Calculated properties

Formula & Space group & Theory & Result \\
\hline
sodium lead lutetium oxide NaPbLuO$_4$ & Pmc2$_1$ & DFT (r2SCAN) & net magnetic moment 0.00 μB per formula unit \\
actinium palladium phosphide AcPd$_5$P$_3$ & Cmcm & DFT (r2SCAN) & magnetic moment 0.00 μB/formula unit \\
thallium nickel manganese oxide Tl$_2$NiMnO$_6$ & R$\bar{3}$ & r²SCAN+U & net magnetic moment 5.0 μB/formula unit \\
MnSeF & P3m1 & DFT-LDA & total spin moment 4.00 μB/formula unit \\
indium zirconium telluride InZrTe$_2$ & R$\bar{3}$m & DFT (r2SCAN) & net magnetic moment per formula unit 0.00 μB \\
Fe-Co-Ni compound FeCo$_2$Ni & P4/mmm & DFT-LDA & net moment 6.35 μB per formula unit \\
strontium yttrium sulfide SrY$_2$S$_4$ & C2/m & DFT (r2SCAN) & total magnetic moment 0.00 μB per formula unit \\
NiCo3 & Pm-3m & r²SCAN+SOC & total magnetic moment per formula unit 6.17 μB \\